Sc2RuPt (P4/mmm), +2% (100) biaxial strain | PBEsol+DMFT | electronic heat capacity coefficient γ 1.892 mJ/(mol K²)